Calculated properties

With HSE06, we obtain for P on Si's site in amorphous SiO2 (mean over sites) (remark: this method failed its lab check; a learned potential made the glass; HSE06 spreads holes too much in silica) an effective correlation energy U (charge 0) of -0.75 eV. With HSE06, we obtain for chlorine at the nitrogen position in amorphous AlN (arithmetic mean over sites) (remark: this method failed its lab check in oxides; a learned potential made the glass; only 1 of 6 sites gave a value) an effective correlation energy U (charge +1) of -0.49 eV. Calculations on sulfur at the hafnium position in amorphous HfSiO4 (arithmetic mean over sites) with HSE06 (remark: this method failed its lab check; a learned potential made the glass) yield an effective correlation energy U (charge +1) of -2.54 eV and an effective correlation energy U (charge 0) of 3.17 eV. Calculations on nitrogen at the oxygen position in amorphous Al2O3 (arithmetic mean over sites) with HSE06 (remark: this method failed its lab check; a learned potential made the glass) yield an effective correlation energy U (charge 0) of 0.86 eV.